| Compound | Symmetry | Method | Result |
|---|---|---|---|
| TaNb3Mn2 intermetallic | Fmm2 | DFT (PBEsol) | unit cell volume 372.8 Å³; number of formula units Z 4 |
| Al3PBiSb | P3m1 | PET-OMat-S (machine-learned potential) | unit cell volume 167.1 Å³; number of atoms in the cell 6; volume per atom 27.84 Å³ |
| PbGe2SeTe2 | P3m1 | MACE-MPA-0 (machine-learned potential) | unit cell volume (Z = 1) 175.5 Å³; volume per atom 29.26 Å³ |
| Na2PdAu3 intermetallic | R-3m | r2SCAN meta-GGA | unit cell volume (hexagonal axes) 352.3 Å³; number of formula units Z 3 |
| Cd3SbCl3 | Pm-3m | PET-OMat-S (machine-learned potential) | unit cell volume 191.4 Å³; number of atoms in the cell 7 |
| MnFe2 intermetallic | C2/m | DFT (PBEsol) | unit cell volume 62.11 Å³; number of formula units Z 2 |
| indium aluminum oxide (InAl3O6) | R-3 | DFT (PBE) | unit cell volume (hexagonal axes) 586.7 Å³; number of formula units Z 6; volume per atom 9.778 Å³ |
| calcium aluminum sulfide (Ca3Al2S6) | R3 | r²SCAN+rVV10 | unit cell volume (hexagonal axes) 804.4 Å³; number of atoms in the cell 33 |
| potassium barium iridium oxide (KBa2IrO6) | P2_1/c | r²SCAN+rVV10 | unit cell volume (20 atoms) 319.4 Å³; volume per atom 15.97 Å³ |
| palladium silicide (Pd2Si) | P-62m | r²SCAN+rVV10 | unit cell volume 125.7 Å³; number of atoms in the cell 9; volume per atom 13.97 Å³ |
| NaScRh2 | Fm-3m | r2SCAN meta-GGA | unit cell volume (Z = 4) 257.3 Å³ |
| calcium tin oxide (Ca3SnO5) | I4/mcm | SevenNet-0 (machine-learned potential) | unit cell volume 522.8 Å³; number of atoms in the cell 36 |
| Y4FeRuNi2 intermetallic | I4/mmm | r2SCAN meta-GGA | unit cell volume (16 atoms) 305.3 Å³; volume per atom 19.08 Å³ |
| NiInSn intermetallic | F-43m | DFT-LDA | unit cell volume 222.6 Å³; number of formula units Z 4 |
| Ca2ThMoO4(PO4)2 | I4_1/amd | r2SCAN meta-GGA | unit cell volume (Z = 4) 959.8 Å³ |
| Ga3O3N | P1 | r2SCAN meta-GGA | unit cell volume 365.1 Å³; number of atoms in the cell 28 |
| rock-salt SnSe | Fm-3m | CHGNet 0.3.0 (machine-learned potential) | unit cell volume 222.7 Å³; number of formula units Z 4; volume per atom 27.84 Å³ |
| ZrTiSe4 | P-4m2 | DFT (PBEsol) | unit cell volume (6 atoms) 131.6 Å³ |
| W4S6TeSe | Cm | rVV10 | unit cell volume (24 atoms) 483.1 Å³ |
| LaCu2Ga intermetallic | P6_3/mmc | r2SCAN meta-GGA | unit cell volume 156.0 Å³; number of atoms in the cell 8 |
| NiSb | F-43m | DFT-LDA | unit cell volume (8 atoms) 170.7 Å³ |
| NaGaS2 | I-42d | DFT (PBEsol) | unit cell volume 364.4 Å³; number of formula units Z 4 |
| InGaN2 | P3m1 | DFT (PBE) | unit cell volume 55.62 Å³; number of formula units Z 1 |
| Hg4S3Te | Pmn21 | r2SCAN meta-GGA | unit cell volume 451.1 Å³; number of formula units Z 2 |
| TaNb2CP2 | Cm | AM05 | unit cell volume (Z = 2) 170.6 Å³ |
| SrGeN | P4/nmm | r²SCAN+rVV10 | unit cell volume (Z = 2) 110.0 Å³; volume per atom 18.33 Å³ |
| In2BP3 | I-4m2 | TPSS | unit cell volume 248.3 Å³; number of atoms in the cell 12 |
| CaYAsS | P4/mmm | DFT (PBEsol) | unit cell volume (Z = 1) 92.56 Å³; volume per atom 23.14 Å³ |
| GeSb | Fm-3m | DFT (PBE) | unit cell volume 197.9 Å³; number of atoms in the cell 8; volume per atom 24.73 Å³ |
| TaReS4 | P-6m2 | PBE+D3(BJ) | unit cell volume 107.3 Å³; number of atoms in the cell 6; volume per atom 17.88 Å³ |
| copper titanium oxide (Cu3TiO4) | P2_1/c | r²SCAN+U | unit cell volume (Z = 2) 182.4 Å³ |
| tin oxide (SnO2) | I-42d | r2SCAN meta-GGA | unit cell volume (12 atoms) 268.3 Å³ |